Calculated properties

Crystal; Space group; System; Theory; Result
fluorite-type PtSn2; -; uniaxial strain ∥ [111]: +3%, transverse dimensions constant; MACE-MPA-0 (machine-learned potential); "strain energy per atom 7.085 meV atom⁻¹; uniaxial stress (tension positive) 3.183 GPa"
B2 PdCu; Pm-3m; +3% biaxial strain in the (110) plane, other dimensions held; PET-OMAD-S (machine-learned potential); "strain energy per atom 25.49 meV atom⁻¹; direction-averaged in-plane stress σip (positive for tension) 9.659 GPa"
ordered Ge0.25Si0.75; P-4m2; biaxially strained by -1.6% in the (001) plane; Tersoff (force field); "strain energy per atom 4.934 meV atom⁻¹; direction-averaged in-plane stress σip (positive for tension) -2.413 GPa"
ordered In0.5Al0.5N; R-3m; biaxially strained by -1% in the (0001) plane; PET-OMat-S (machine-learned potential); "strain energy per atom 3.275 meV atom⁻¹; direction-averaged in-plane stress σip (positive for tension) -5.119 GPa"
wurtzite GaN; P63mc; -0.75% biaxial strain in the (0001) plane; Stillinger-Weber (force field); "strain energy per atom 1.663 meV atom⁻¹; direction-averaged in-plane stress σip (positive for tension) -3.113 GPa"
B2NP; P-4m2; +0.5% strain applied along the [001] axis; LDA; "strain energy per atom 0.323 meV atom⁻¹; uniaxial stress (tension positive) 2.419 GPa"
La3YO6; Cm; +2% biaxial strain in the (001) plane, other dimensions held; PBEsol; "strain energy per atom 10.92 meV atom⁻¹; direction-averaged in-plane stress σip (positive for tension) 5.761 GPa"
PdSb2 (palladium diantimonide); C2/c; biaxially strained by -1.2% in the (001) plane; PBE; "strain energy per atom 2.351 meV atom⁻¹; direction-averaged in-plane stress σip (positive for tension) -1.174 GPa"